Simulation summary

When ZnSn (space group Pbca) is calculated with PBEsol, the volume of the unit cell (16 atoms) is 362.4 Å³.
We ran r²SCAN+rVV10 on Ca₂CuAlC₂ (space group Ibam) and found that its volume of the unit cell is 332.6 Å³, its number of atoms in the cell is 24 and its volume per atom is 13.86 Å³.
When Sr10Mg5WMo4O30 (space group P-1) is calculated with r2SCAN, the volume of the unit cell (50 atoms) is 615.5 Å³.
When CsMn₂Sb₂ (space group I4/mmm) is calculated with PBE, the volume of the unit cell is 306.1 Å³ and the number of formula units Z is 2.
We ran r²SCAN+rVV10 on PSe (space group P2₁/c) and found that its volume of the unit cell is 843.5 Å³ and its number of formula units Z is 16.
We ran PET-MAD-S 1.6 (machine-learned potential) on B8 AlAs and found that its volume of the unit cell is 72.86 Å³ and its number of atoms in the cell is 4.
When RbScCdF₆ (space group P312) is calculated with PET-MAD-S 1.6 (machine-learned potential), the volume of the unit cell is 168.9 Å³, the number of formula units Z is 1 and the volume per atom is 18.77 Å³.
When CdMg₂ZnS₄ (space group P3m1) is calculated with HSE03, the volume of the unit cell is 181.6 Å³, the number of formula units Z is 1 and the volume per atom is 22.69 Å³.